Computed values

TaV2Nb2Si10 (I4/mmm)
functional: DFT-PBEsol
cell volume: 411.0 Å³
number of atoms in the cell: 30
volume per atom: 13.70 Å³

KIBr2 (R-3m, No. 166)
functional: MS1
volume of the unit cell (hexagonal axes, Z = 3): 467.3 Å³

barium titanium lead oxide Ba3Ti2PbO9 (Cmmm, No. 65)
functional: DFT-PBE
cell volume V: 421.7 Å³
number of atoms in the cell: 30

Zn3Hg2Se2Te3 (Imm2)
functional: MACE-MPA-0 (machine-learned potential)
unit-cell volume: 597.6 Å³
number of formula units Z: 2
volume per atom: 29.88 Å³